When Sr2IrCo (R3m, #160) is calculated with PBEsol+DMFT, the electronic specific heat coefficient is 32.588 mJ/(mol K²).